Calculated properties

crystal  symmetry  functional  result
ReLa2O5  I4/m  r²SCAN  EFG tensor eigenvalue V_zz for La 5.20 ×10²¹ V/m²; asymmetry parameter η of the La EFG tensor 0.72; absolute value of eQV_zz/h at the lanthanum nucleus 25.9 MHz; highest-frequency La NQR line 5.24 MHz; EFG tensor eigenvalue V_zz for Re 51.4 ×10²¹ V/m²; asymmetry parameter η of the Re EFG tensor 0.00
BiBa3O6  R-3  r²SCAN  EFG tensor eigenvalue V_zz for Bi -2.56 ×10²¹ V/m²; asymmetry parameter η of the Bi EFG tensor 0.00; absolute value of eQV_zz/h at the bismuth nucleus 26.2 MHz; highest-frequency Bi NQR line 4.36 MHz; EFG tensor eigenvalue V_zz for O 6.31 ×10²¹ V/m²; asymmetry parameter η of the O EFG tensor 0.44
Ni2CuZn4  I4/mmm  r²SCAN  EFG tensor eigenvalue V_zz for Ni -1.65 ×10²¹ V/m²; asymmetry parameter η of the Ni EFG tensor 0.27; absolute value of eQV_zz/h at the nickel nucleus 6.46 MHz; highest-frequency Ni NQR line 3.27 MHz; EFG tensor eigenvalue V_zz for Cu 4.05 ×10²¹ V/m²; asymmetry parameter η of the Cu EFG tensor 0.00
C10H12F4I2N2O2  P2_1/c  r2SCAN+rVV10  EFG tensor eigenvalue V_zz for O 25.0 ×10²¹ V/m²; asymmetry parameter η of the O EFG tensor 0.67; absolute value of eQV_zz/h at the oxygen nucleus 15.5 MHz; highest-frequency O NQR line 4.32 MHz; EFG tensor eigenvalue V_zz for N 3.89 ×10²¹ V/m²; asymmetry parameter η of the N EFG tensor 0.56
CmBO3  Pnma  r²SCAN  EFG tensor eigenvalue V_zz for B 2.73 ×10²¹ V/m²; asymmetry parameter η of the B EFG tensor 0.06; absolute value of eQV_zz/h at the boron nucleus 2.68 MHz; highest-frequency B NQR line 1.34 MHz
RuRbCs2F6  Fm-3m  r²SCAN  EFG tensor eigenvalue V_zz for Cs 1.43 ×10²¹ V/m²; asymmetry parameter η of the Cs EFG tensor 0.00; absolute value of eQV_zz/h at the cesium nucleus 0.119 MHz; highest-frequency Cs NQR line 0.025 MHz; EFG tensor eigenvalue V_zz for Rb -0.90 ×10²¹ V/m²; asymmetry parameter η of the Rb EFG tensor 0.00
GaAgLa2  P4/mmm  r²SCAN  EFG tensor eigenvalue V_zz for La -3.89 ×10²¹ V/m²; asymmetry parameter η of the La EFG tensor 0.00; absolute value of eQV_zz/h at the lanthanum nucleus 19.4 MHz; highest-frequency La NQR line 4.15 MHz; EFG tensor eigenvalue V_zz for Ag 1.06 ×10²¹ V/m²; asymmetry parameter η of the Ag EFG tensor 0.00
Ni5SrAs3  Cmcm  r²SCAN  EFG tensor eigenvalue V_zz for Sr 1.53 ×10²¹ V/m²; asymmetry parameter η of the Sr EFG tensor 0.20; absolute value of eQV_zz/h at the strontium nucleus 11.2 MHz; highest-frequency Sr NQR line 1.87 MHz